| Compound | Symmetry | Case | Theory | Result |
|---|---|---|---|---|
| Au7Co | I4/mmm | on the lattice of CoPd7 | vdW-DF2 | DOS within ~0.2 eV of EF 0.628 states/eV per atom; near-EF spin polarization -55.00 %; maximum local spin moment 1.230 μ_B |
| CaMgAu4Sn2 | R-3m | - | r2SCAN | Mg NQCC (absolute value) 3.27 MHz; highest pure quadrupole resonance frequency of magnesium 0.982 MHz; electric field gradient (EFG) Vzz at tin nuclei 7.86 ×10²¹ V/m²; Sn-site field-gradient asymmetry parameter 0.00 |
| VN | I4_1md | - | r2SCAN | N NQCC (absolute value) 0.341 MHz; highest pure quadrupole resonance frequency of nitrogen 0.289 MHz |
| AgSeO3 | C2/m | - | r2SCAN+rVV10 | heat of formation -0.56 eV atom⁻¹ |
| AlSbB2O6 | R-3 | - | rev-vdW-DF2 | net magnetic moment μ 0.00 μ_B/atom |
| 1T-ZrS2 | - | neodymium on the zirconium site (Nd_Zr), in the growth that favours it most | r2SCAN+rVV10 with HSE06 band edges | formation energy ΔEf with the Fermi level at the center of the bandgap 1.63 eV |
| WNiCa2O6 | C2/m | - | r2SCAN+U | Ni NQCC (absolute value) 4.42 MHz; highest pure quadrupole resonance frequency of nickel 2.21 MHz; electric field gradient (EFG) Vzz at tungsten nuclei 4.44 ×10²¹ V/m²; W-site field-gradient asymmetry parameter 0.99 |
| Ag3CuGe2Se2Te4 | P1 | - | PBEsol | transverse wave speed cT in a polycrystalline solid 1.575 km/s; Debye temperature from elastic constants 175.4 K |
| MoHf2 | C2/m | - | HSE12s | theoretical bandgap energy 0.00 eV |
| SnGe3O8 | Immm | - | r2SCAN | Bader volume averaged over Sn sites 9.3 Å3; Bader volume averaged over Ge sites 6.2 Å3; Bader volume averaged over O sites 11.5 Å3 |
| Ba3GaN3 | P63/m | at 600 K | r2SCAN | ω at 50% κph accumulation (100 nm grains) 44 cm^-1; ω at 90% κph accumulation (100 nm grains) 215 cm^-1 |
| Zn6PdSc2 | C2/m | - | r2SCAN | real relative permittivity (n² − k²) at 633 nm -6.5; imaginary permittivity ε″ at 633 nm 16 |
| Ag2RaGeS4 | I222 | - | HSE06 | theoretical lowest direct bandgap 1.92 eV |
| Ga3In2P5 | I-4m2 | neutral missing gallium atom (v_Ga) (site 2 of 2), 30-atom cell | r2SCAN | average outward breathing displacement of the defect's nearest neighbours 0.018 Å; largest displacement magnitude among host-lattice atoms 0.060 Å |
| TiZr4Hf2 | C2/m | - | r2SCAN | ρλ figure of merit along the worst transport axis 13.7 ×10⁻¹⁶ Ω m² |
| Au2SrBa3 | C2/m | - | r2SCAN+rVV10 | net magnetic moment μ 0.05 μ_B/atom |